{"formula": "banalsite (Na2BaAl4Si4O16)", "sg": "Iba2", "case": "at a temperature of 300 K", "xc": "r²SCAN", "frequency below which heat is carried (50%) [cm-1]": 52, "frequency below which heat is carried (90%) [cm-1]": 265}
{"formula": "Zr3Ru2IrGa3", "sg": "P-62m", "xc": "r²SCAN", "remark": "metallic, and in good metals electrons carry most of the heat", "bulk over shear modulus": 3.00, "longitudinal sound speed [km/s]": 5.07, "transverse sound speed [km/s]": 2.43, "mean sound speed [km/s]": 2.74, "Debye temperature [K]": 317, "minimum lattice thermal conductivity [W/(m K)]": 0.84}
{"formula": "Ta2Pd18InGa3", "sg": "I4/mmm", "xc": "HSE03", "theoretical band gap [eV]": 0.00}
{"formula": "ZrFe4Sb", "sg": "F-43m", "xc": "r2SCAN + SOC", "orbital moments (spins along a, Zr) [μB]": -0.018, "orbital moments (spins along a, Fe) [μB]": 0.051, "orbital moments (spins along a, Sb) [μB]": -0.006}
{"formula": "MgThN2", "sg": "Pnma", "xc": "r2SCAN shifted to the HSE06 gap", "refractive index at 589 nm (along a)": 2.85, "refractive index at 589 nm (along b)": 3.09, "refractive index at 589 nm (along c)": 2.99}
{"formula": "La2MgN", "sg": "Imma", "xc": "r2SCAN+rVV10", "theoretical band gap [eV]": 0.00}
{"formula": "Ga2SbP", "sg": "I-42d", "xc": "r²SCAN", "largest Pockels coefficient [pm/V]": 2.53, "largest n3r [pm/V]": 108, "largest n3r over the permittivity along the field [pm/V]": 7.71}
{"formula": "Sr3Sc2O5Cl2", "sg": "I4/mmm", "xc": "r²SCAN", "electrons per atom (filled shells, Sc 3d)": 1.3, "band centre from the valence band top (filled shells, Sc 3d) [eV]": -2.34, "electrons per atom (filled shells, O 2p)": 5.1, "band centre from the valence band top (filled shells, O 2p) [eV]": -1.70, "electrons per atom (filled shells, Cl 3p)": 5.7, "band centre from the valence band top (filled shells, Cl 3p) [eV]": -2.94}